Calculated properties

Q: What does r²SCAN give for YTe2(100) surface (P4/nmm) (d_slab = 6.6 Å)?
A: The mean nearest-neighbour (NN) spacing is 3.070 Å, the film thickness (nucleus to nucleus) is 5.155 Å and the shortest nearest-neighbor distance is 3.019 Å.